Simulation summary

the study of a defect (r2SCAN, along one configuration coordinate) run on Be2SnSiAs4 (I-4), Sb dopant on a Sn site finished: full width at half-maximum (FWHM) of the defect-related PL band at 300 K = 0.16 eV
the study of a defect (r2SCAN, along one configuration coordinate) run on monoclinic HfO2 (P21/c), N on O's site finished: full width at half-maximum (FWHM) of the defect-related PL band at 300 K = 0.62 eV, HR factor of the defect = 20.2
the study of a defect (r2SCAN, along one configuration coordinate) run on keatite SiO2, vanadium dopant on a Si site finished: full width at half-maximum (FWHM) of the defect-related PL band at 300 K = 0.87 eV, HR factor of the defect = 9.8
the study of a defect (r2SCAN+rVV10, along one configuration coordinate) run on SrBi2O4 (C2/m), Fe on Bi's site finished: full width at half-maximum (FWHM) of the defect-related PL band at 300 K = 0.56 eV, HR factor of the defect = 19.8
the study of a defect (r2SCAN, along one configuration coordinate) run on Al4C2SeS (I-4), Ag dopant on an Al site finished: full width at half-maximum (FWHM) of the defect-related PL band at 300 K = 0.31 eV, HR factor of the defect = 5.7